Simulation summary

Formula	Symmetry	Method	Result
MoSTe	P6₃mc	SevenNet-l3i5+D3(BJ) (machine-learned potential)	cell volume 122.9 Å³; number of atoms in the cell 6; volume per atom 20.49 Å³
Ga₄SSe₃Te₂	R3m	rev-vdW-DF2	cell volume (hexagonal axes) 696.4 Å³; number of formula units Z 3
face-centered cubic palladium	-	MEAM (force field)	cell volume (4 atoms) 58.82 Å³
Mg₂Se₃TeZn₂	Fmm2	HSEsol	cell volume 817.6 Å³; number of formula units Z 4; volume per atom 25.55 Å³
ordered HgS₀.₂₅Se₀.₇₅	R-3m	PET-OMat-S (machine-learned potential)	cell volume (hexagonal axes, 24 atoms) 570.6 Å³; volume per atom 23.77 Å³
Cl₃HfN₃Ti₂	P2/c	r2SCAN+rVV10	cell volume 315.0 Å³; number of atoms in the cell 18
PRb₃Se₄	I-43m	PET-OMAD-S (machine-learned potential)	cell volume (Z = 2) 539.0 Å³
MgPdPtSn2	P3m1	r²SCAN	cell volume (Z = 1) 98.95 Å³
CGe₃Mn₅	P6₃/mcm	r²SCAN	cell volume 223.9 Å³; number of atoms in the cell 18
NaEu₂Cu₂P₃ (sodium europium copper phosphide)	R-3m	GGA-PBE	cell volume (hexagonal axes) 493.7 Å³; number of formula units Z 3
Na9Sm6NbO16	P2	HSE	cell volume 452.2 Å³; number of formula units Z 1
ZrZn₇ intermetallic	Fm-3m	HSEsol	cell volume 508.6 Å³; number of formula units Z 4
Sr4AlGa3Ge4	P-6m2	r²SCAN	cell volume (12 atoms) 300.0 Å³; volume per atom 25.00 Å³
LaAu5O8	I-4	r²SCAN	cell volume 385.6 Å³; number of atoms in the cell 28
ordered Mg₀.₂₅Zn₀.₇₅Se₀.₅Te₀.₅	Cmmm	r²SCAN	cell volume 351.1 Å³; number of atoms in the cell 16
Mg8In	I4/mmm	r²SCAN	cell volume (Z = 2) 404.8 Å³; volume per atom 22.49 Å³
In₃S₂Te₂	C2/m	r²SCAN	cell volume (14 atoms) 374.5 Å³
CuSbTe₂ (copper antimony ditelluride)	P3m1	GGA-PBEsol	cell volume 121.7 Å³; number of formula units Z 1
Ba₆Mg₁₉Al₄ intermetallic	R3m	r²SCAN	cell volume (hexagonal axes) 2466 Å³; number of formula units Z 3
ordered In₀.₂₅Al₀.₇₅P₀.₅As₀.₅	Cmm2	r²SCAN	cell volume (16 atoms) 366.2 Å³
AcTe₂ (actinium telluride)	P2₁/c	r2SCAN+rVV10	cell volume 416.5 Å³; number of atoms in the cell 12
h-scandium mononitride	-	GGA-PBEsol	cell volume 52.54 Å³; number of atoms in the cell 4
BrSiTh	P-3m1	r2SCAN+rVV10	cell volume 159.8 Å³; number of formula units Z 2
AgCuGaInTe₄	I-4	HSE06+D3	cell volume (16 atoms) 465.4 Å³